{"compound": "Mn2Zn6Ga", "space_group": "Fmmm", "method": "r2SCAN meta-GGA", "plasma frequency ω_p [eV]": 4.70, "Fermi velocity v_F (rms) [×10⁵ m/s]": 5.69, "ρ·λ [×10⁻¹⁶ Ω m²]": 13.6, "lowest free-carrier plasma energy [eV]": 4.30, "largest principal plasma frequency [eV]": 5.20, "ρλ along the most favorable axis [×10⁻¹⁶ Ω m²]": 11.0}
{"compound": "HfRhSi", "space_group": "Pnma", "method": "r2SCAN meta-GGA", "B_0 [GPa]": 203}
{"compound": "TiVO3", "space_group": "R-3", "system": "temp. 600 K", "method": "r²SCAN+U", "size of cubic forces relative to harmonic forces in per cent for classical thermal motion": 22, "4ph percentage of the scattering rate of heat-carrying modes": 7, "tunnelling contribution as a percentage of thermal conductivity": 8}
{"compound": "Rb3NiPu2O9", "space_group": "P-3m1", "method": "r²SCAN+U", "μ_0M [T]": 0.27}
{"compound": "GaP(110) (F-43m)/MgSiN2(010) (Pna2_1) interface", "method": "r²SCAN+rVV10", "work of separation W_sep [J m-2]": 1.16, "minimum distance across the interface d_min [Å]": 1.80, "interface dipole potential step ΔV [eV]": 0.821}
{"compound": "FePtNi", "space_group": "I4mm", "system": "+2.4% biaxial strain parallel to (110), zero out-of-plane strain", "method": "AM05", "computed E_g [eV]": 0.00}
{"compound": "Pm-3m RbAu(100) on Fm-3m NiO(100)", "method": "r²SCAN+rVV10 with HSE06 band edges", "ΔE_v (RbAu relative to NiO) [eV]": 1.71, "ΔE_c (RbAu relative to NiO) [eV]": -2.74}
{"compound": "InAlRuO6", "space_group": "P-31c", "system": "temp. 600 K", "method": "r2SCAN meta-GGA", "remark": "metallic, and in good metals electrons carry most of the heat; the lattice part leaves out scattering by electrons, so may be too high", "κ_L,a [W/(m·K)]": 4.7, "b-axis lattice thermal conductivity [W/(m·K)]": 4.7, "lattice thermal conductivity along [001] [W/(m·K)]": 4.0}